With the study of doping limits (r²SCAN, against HSE06's band edges), we obtain for BaY<sub>2</sub>O<sub>4</sub> (barium yttrium oxide) in No. 62 an n-type doping limit below the conduction band minimum of 0.11 eV and an E<sub>F</sub> − E<sub>V</sub> at the p-type doping limit of 0.70 eV.
With the study of doping limits (r²SCAN, against HSE06's band edges), we obtain for orthorhombic BaCu<sub>2</sub>S<sub>2</sub> an n-type doping limit below the conduction band minimum of 1.59 eV, an E<sub>F</sub> − E<sub>V</sub> at the p-type doping limit of -0.56 eV and a larger of the n-type and p-type doping limits of 1.59 eV.
With the study of doping limits (r²SCAN, against HSE06's band edges), we obtain for Zn<sub>3</sub>Al<sub>2</sub>S<sub>6</sub> in No. 146 an n-type doping limit below the conduction band minimum of 1.04 eV, an E<sub>F</sub> − E<sub>V</sub> at the p-type doping limit of 0.99 eV and a larger of the n-type and p-type doping limits of 1.04 eV.
Calculations on Bi<sub>4</sub>CdTe<sub>7</sub> in No. 164 with the study of doping limits (r²SCAN+rVV10, against HSE06's band edges) yield an n-type doping limit below the conduction band minimum of 0.216 eV and an E<sub>F</sub> − E<sub>V</sub> at the p-type doping limit of 0.36 eV.
With the study of doping limits (r²SCAN, against HSE06's band edges), we obtain for ZnBeS<sub>2</sub> in No. 122 an n-type doping limit below the conduction band minimum of 0.718 eV and an E<sub>F</sub> − E<sub>V</sub> at the p-type doping limit of -0.25 eV.
With the study of doping limits (r²SCAN, against HSE06's band edges), we obtain for ZnAl<sub>2</sub>S<sub>4</sub> (zinc thioaluminate) in No. 227 an n-type doping limit below the conduction band minimum of 0.33 eV and an E<sub>F</sub> − E<sub>V</sub> at the p-type doping limit of 1.09 eV.
Calculations on Mg<sub>2</sub>Te<sub>3</sub>O<sub>8</sub> in No. 15 with the study of doping limits (r²SCAN, against HSE06's band edges) yield an n-type doping limit below the conduction band minimum of 1.28 eV and an E<sub>F</sub> − E<sub>V</sub> at the p-type doping limit of 1.07 eV.
With the study of doping limits (r²SCAN+rVV10, against HSE06's band edges), we obtain for BeB<sub>2</sub>C<sub>2</sub> in No. 59 an n-type doping limit below the conduction band minimum of -1.52 eV, an E<sub>F</sub> − E<sub>V</sub> at the p-type doping limit of 0.44 eV and a larger of the n-type and p-type doping limits of 0.44 eV.
Calculations on Cu<sub>2</sub>CdSiSeS<sub>3</sub> in No. 8 with the study of doping limits (r²SCAN, against HSE06's band edges) yield an n-type doping limit below the conduction band minimum of 0.96 eV, an E<sub>F</sub> − E<sub>V</sub> at the p-type doping limit of 0.21 eV and a larger of the n-type and p-type doping limits of 0.96 eV.
Calculations on SnIrSe in No. 14 with the study of doping limits (r²SCAN+rVV10, against HSE06's band edges) yield an n-type doping limit below the conduction band minimum of -0.39 eV and an E<sub>F</sub> − E<sub>V</sub> at the p-type doping limit of -0.35 eV.
Calculations on Cu<sub>2</sub>HgSiTe<sub>3</sub>Se in No. 8 with the study of doping limits (r²SCAN, against HSE06's band edges) yield an n-type doping limit below the conduction band minimum of 0.25 eV and an E<sub>F</sub> − E<sub>V</sub> at the p-type doping limit of -0.17 eV.